crystal, space group, method, remark, result
CsCl-type CaPd, Pm-3m, r2SCAN, -, magnetic moment 0.00 μB per formula unit
MnRhP, "Pnma, no. 62", HSE06, -, magnetic moment per formula unit 3.35 μB
Hf2ZrCo3, P4/mmm, vdW-DF-cx, doubtful, total spin moment 1.16 μB per formula unit
Zn₂O, "R-3m, no. 166", r2SCAN, -, total magnetic moment 0.00 μB/formula unit
MgCdS₂, "I-42d, no. 122", HSE06+D3, -, total magnetic moment per formula unit 0.00 μB
Sr2InRhO6, P21/c, r2SCAN, -, total moment μ_tot 0.00 μB per formula unit
MnOsPtGa, "F-43m, no. 216", PBEsol, not the ground state, total spin moment per formula unit 3.98 μB
HB₃O₅, "P2₁, no. 4", r2SCAN, -, magnetic moment per formula unit 0.00 μB
AuTeSe, "P2/c, no. 13", r2SCAN+rVV10, -, magnetic moment 0.00 μB per formula unit
Ti₄N₅, "I4/m, no. 87", r2SCAN, -, net magnetic moment 0.00 μB per formula unit
BiRhS, P213, r2SCAN, -, total magnetic moment 0.00 μB/formula unit
MgAg₇BeIn₂₃As₁₆Se₁₆, "P1, no. 1", r2SCAN, -, magnetic moment 0.00 μB/formula unit
InTe2Se, P21/m, r2SCAN+rVV10, -, total spin moment per formula unit 0.00 μB
CrPd₂Ni₃P₃, "Amm2, no. 38", r2SCAN, another spin order may be lower, net moment 1.99 μB/formula unit
HfCu, "P4mm, no. 99", r2SCAN, -, net moment 0.00 μB/formula unit
MnIrO4, C2/m, MS-B86bl, doubtful; another spin order may be lower, magnetic moment per formula unit 2.07 μB
AgCuF₆, "R-3, no. 148", HISS, -, total magnetic moment 0.00 μB per formula unit
BaCo₂C₂, "P4/mbm, no. 127", r2SCAN, -, net moment per formula unit 0.00 μB
SrRh₂Ge₂, "I4/mmm, no. 139", PBE, -, magnetic moment per formula unit 0.00 μB
PrRhBr, P-3m1, r2SCAN+rVV10, 4f moments left out, total magnetic moment 0.00 μB/formula unit
Ni₂₄Ir₅, "I-43m, no. 217", r2SCAN, -, net moment per formula unit 23.41 μB
CrPd₂, "Fmmm, no. 69", rMGGAC, -, magnetic moment 0.00 μB/formula unit
Ni2Mn3O8, C2/m, r2SCAN+U, -, magnetic moment 5.00 μB/formula unit
MgZnSi₂As₄, "I-4, no. 82", HSE06, -, total moment μ_tot 0.00 μB per formula unit